First-principles data

Sr6TeSe3S2 [C2/m]; r2SCAN+rVV10 shifted to the HSE06 gap; direct absorption onset at α = 1 μm⁻¹: 3.44 eV; calculated energy difference ΔE (absorption onset minus band gap): 0.66 eV; direct absorption onset at α = 10 μm⁻¹: 3.68 eV; direct optical absorption coefficient α at λ = 589 nm: 0.00 per μm; ideal PCE at 0.5 μm absorber thickness (direct transitions only): 3.2 %
BaB2S4 [R-3c], (10-14) surface, ending in S over Ba, from the bulk band edges; hybrid DFT (HSE06); surface ionization energy: 6.72 eV
monoclinic lanthanum tantalate, Zr_La defect, under the most favorable growth conditions for the defect; r2SCAN with HSE06 band edges (remark: further charges may be stable); formation energy at the VBM for charge state +2: -4.19 eV; formation energy at the VBM for charge state +1: -3.20 eV; formation energy at the VBM for charge state 0: 1.35 eV
C₁₂H₁₆FeN₂O₈ [#12]; hybrid DFT (HSE06); calculated minimum vertical gap between the valence and conduction bands: 2.35 eV
BaLaMnSe3 [Cmcm]; r2SCAN + spin-orbit coupling; spin magnetization: 0.28 T
SrCdOSe [#186]; r2SCAN shifted to the HSE06 gap; calculated energy difference ΔE (absorption onset minus band gap): 0.03 eV; direct absorption onset at α = 10 μm⁻¹: 3.59 eV; direct optical absorption coefficient α at λ = 589 nm: 0.00 per μm; ideal PCE at 0.5 μm absorber thickness (direct transitions only): 12.4 %
PtAg₃ [#221]; hybrid DFT (HSE06); heat of formation: -0.02 eV atom⁻¹
K2NaZnF6 [I4/m], Cd substituting for Zn, 1 in 4; DFT-PBEsol; density of states within about 0.4 eV of the Fermi energy: 0.595 states/eV per atom
Cu2BeSiSe4 [I-42m], electrons; r2SCAN + spin-orbit coupling (remark: The undoped crystal's own electrons and holes change the coefficient by 10 μV/K or more up to 10¹⁸ per cm³ at 900 K, and the second set's often at heavier doping and lower temperature too. Those values hang on the gap, and on giving electrons and holes the same relaxation time. r2SCAN usually makes a gap too narrow. HSE06 gives these bands a gap of 1.63 eV); largest ratio of power factor to scattering time at 600 K with a thermopower of at least 100 μV/K in magnitude: 20 ×10¹⁰ W/(m K² s)
Ca2LaRuO6 [P-1]; DFT (r2SCAN); stiffness matrix element C44: 64.9 GPa; stiffness matrix element C55: 57.4 GPa; stiffness matrix element C66: 74.1 GPa; stiffness matrix element C14: 3.4 GPa; stiffness matrix element C15: -0.4 GPa; stiffness matrix element C16: -5.4 GPa
CaBi₆V₄O₂₀ [#2], v_V defect, 2i site at (0.06, 0.27, 0.76); r2SCAN with HSE06 band edges; (+3/+2) CTL below the CBM: 3.53 eV; (-1/-5) CTL above the VBM: 1.79 eV; (-1/-5) CTL below the CBM: 2.19 eV
D03 Ta3W [Fm-3m], (100) surface, ending in 2 Ta over TaW and, on the other side, ending in TaW over 2 Ta; DFT (r2SCAN); γ_avg: 3.16 J m-2; directionally averaged mean tensile surface stress f: 0.6 N/m
strontium metavanadate (SrV₂O₆) [#62], hole carriers; HSE06 + spin-orbit coupling (remark: The holes are so heavy that they may hop rather than move in bands, which the calculation assumes); thermopower at 900 K for a doping level of 1e+18 cm⁻³: 891 uV/K; thermopower at 900 K for a doping level of 1e+19 cm⁻³: 692 uV/K; thermopower at 900 K for a doping level of 1e+20 cm⁻³: 494 uV/K; thermopower at 900 K for a doping level of 1e+21 cm⁻³: 297 uV/K
MgCu6Al6 [Immm]; DFT (r2SCAN) (remark: metallic, and in good metals electrons carry most of the heat); bulk/shear modulus ratio: 1.99; longitudinal sound velocity: 6.20 km/s; transverse speed of sound: 3.40 km/s; average speed of sound: 3.79 km/s; TD: 470 K; glass limit of κ_lat: 1.3 W/m-K
Zr₃I₂Br₄ [#156]; r2SCAN+rVV10; mean Bader charge on zirconium atoms: 1.34 e; mean Bader charge on iodine atoms: -0.61 e; mean Bader charge on bromine atoms: -0.70 e
CaBi2FeO6 [R3]; r2SCAN+U and HSE06; frequency of the highest polar LO mode: 565 cm^-1
MgSn₂As₂ [#166]; OFR2; volume per atom: 23.4 Å3/atom
MnTa3S8 [P63mc]; DFT (r2SCAN); μ0M: 0.21 T; DOS spin polarization at EF: -1 %
Na₃HCl₂ [#164]; DFT-PBEsol; hole conductivity effective mass (directional harmonic mean): 2.046 m₀; modulus of rigidity (Hill average): 13.39 GPa; Young's modulus (Voigt–Reuss–Hill average): 33.83 GPa; stiffness matrix element C11: 39.40 GPa; stiffness matrix element C12: 17.51 GPa
RbAuTe [Pmma]; HSE06 + spin-orbit coupling; undoped a-axis Seebeck coefficient at 900 K: -218 uV/K; intrinsic b-axis thermopower at 900 K: -79 uV/K; Sc (undoped, 900 K): -359 uV/K
CoIn [#191]; DFT (r2SCAN); cell parameter a: 5.207 Å; c-axis length: 4.530 Å; density: 8.138 g/cm3; average nearest-neighbor distance ⟨dNN⟩: 2.642 Å; shortest interatomic distance: 2.603 Å
YScO₃(100) [Pnma]/IrO₂(100) [P4₂/mnm] interface; r2SCAN+rVV10 (remark: this method missed its lab check); out-of-plane high-frequency dielectric constant of the film: 4.43
Lu₂CN₂O₂ [#164]; DFT-PBEsol; lowest optical phonon frequency at Γ (imaginary shown as negative): 92.46 cm^-1
zinc peroxide (ZnO₂) [#205], Cl_O defect, equilibrated with the crystal's decomposition phases; r2SCAN with HSE06 band edges; defect formation energy at mid-gap: 2.22 eV